Simulation summary

| Crystal | Space group | Method | Result |
|---|---|---|---|
| KZnSb | P4/nmm | HSE06+D3 | unit cell volume 160.4 Å³; number of atoms in the cell 6 |
| KGaHg2 | F-43m | SCAN | volume of the unit cell (16 atoms) 412.6 Å³ |
| IrAg5 | Cmmm | HSEsol | cell volume 194.2 Å³; number of atoms in the cell 12; volume per atom 16.18 Å³ |
| GaAlSe$_3$ | Cmc2$_1$ | r2SCAN+D3(BJ) | unit cell volume 454.5 Å³; number of formula units Z 4 |
| La$_2$PtAu | R-3m | r2SCAN | unit-cell volume (hexagonal axes, 12 atoms) 343.8 Å³ |
| Ba$_3$Zr$_2$Se$_2$S$_5$ | P4$_2$/mnm | r2SCAN | unit cell volume 1328 Å³; number of atoms in the cell 48 |
| La$_4$PtNi$_3$ | Pmm2 | PBEsol | unit-cell volume 179.4 Å³; number of formula units Z 1 |
| LiBa$_2$Bi$_3$ | P4/nmm | r2SCAN+rVV10 | unit cell volume 414.0 Å³; number of formula units Z 2 |
| In2SbAs | P-4m2 | PBE | volume of the conventional unit cell 131.9 Å³; number of formula units Z 1; volume per atom 32.98 Å³ |
| Sr2Bi2O5 | Pnma | r2SCAN | volume of the conventional unit cell 682.6 Å³; number of atoms in the cell 36 |
| SrMgHfZrO6 | Pmm2 | PBEsol | conventional cell volume (10 atoms) 140.0 Å³ |
| titanium(IV) telluride | R-3m | rVV10 | conventional cell volume (hexagonal axes, 9 atoms) 258.9 Å³; volume per atom 28.77 Å³ |